DFT results

Compound & Symmetry & Method & Enthalpy of formation [eV per atom] \\
\hline
ScIrPdIn & No. 119 & MACE-MPA-0 (machine-learned potential) & -0.72 \\